Formula; Symmetry; Case; observed; Functional; Remark; Result
hexagonal-diamond Ge; P63/mmc; +4.5% shear strain between [0001] and [11-20]; -; Tersoff (force field); -; lowest optical phonon at the zone centre (negative if imaginary) 107.5 cm⁻¹
PbTi₂O₆; #12; aluminum substitutional on lead, in equilibrium with the phases into which the crystal would decompose; -; r2SCAN with HSE06 band edges; -; "formation energy with Fermi level at valence band top (charge +3) -1.62 eV; formation energy with Fermi level at valence band top (charge 0) 2.82 eV; formation energy with Fermi level at valence band top (charge -1) 3.61 eV"
ZnGaPbSb3; Imm2; -; -; r2SCAN+rVV10; -; volume 31.2 Å³ per atom
neodymium hexaboride (NdB₆); #221; -; a = 4.126 Å (CaB6 type, single crystal, X-ray diffraction); revPBE+D3; -; lattice constant a 4.097 Å
C₈HKN₄O₂; #14; -; -; r2SCAN+rVV10; -; "field gradient Vzz (K) 0.33 ×10²¹ V/m²; field gradient's asymmetry (K) 0.80; quadrupole coupling size (K) 0.475 MHz; highest NQR line (K) 0.261 MHz; field gradient Vzz (H) 3.29 ×10²¹ V/m²; field gradient's asymmetry (H) 0.13"
sodalite-type Mg₄P₆N₁₂S; -; aluminum substitutional on magnesium; -; r2SCAN with HSE06 band edges; -; "zero phonon line (hole capture at charge -1) 5.20 eV; relaxation energy (hole capture at charge -1) 1.62 eV; emission peak if radiative (hole capture at charge -1) 3.58 eV; emission width at 300 K (hole capture at charge -1) 0.78 eV"
V₄Co₅As₅; #82; at 600 K; -; r2SCAN; -; "lattice thermal conductivity within one 100 nm grain (a) 5.5 W/(m K); lattice thermal conductivity within one 100 nm grain (b) 5.5 W/(m K); lattice thermal conductivity within one 100 nm grain (c) 6.1 W/(m K)"
Li₂UNpN₄; #119; -; -; r2SCAN; -; "electrons per atom (filled shells, U 6d) 2.0; band centre from the valence band top (filled shells, U 6d) -3.89 eV; electrons per atom (filled shells, U 5f) 2.6; band centre from the valence band top (filled shells, U 5f) -2.20 eV; electrons per atom (filled shells, Np 6d) 1.9; band centre from the valence band top (filled shells, Np 6d) -3.61 eV"
Tb₅Tl₃; #140; -; -; r2SCAN; -; net spin moment without 4f moments (with spin-orbit coupling) 1.07 μB per formula unit
HfRuAl₃; #221; -; -; r2SCAN; metallic, and in good metals electrons carry most of the heat; "bulk over shear modulus 2.05; longitudinal sound speed 5.79 km/s; transverse sound speed 3.15 km/s; mean sound speed 3.51 km/s; Debye temperature 414 K; minimum lattice thermal conductivity 1.1 W/(m K)"
CeAuO; P4/nmm; -; -; r2SCAN; -; "sizes of spin moments (with spin-orbit coupling, Ce) 0.77 μB; net spin moment (with spin-orbit coupling) 0.87 μB per formula unit"
Na₂GeS₃; #14; -; -; HSE06; -; energy of formation -0.94 eV per atom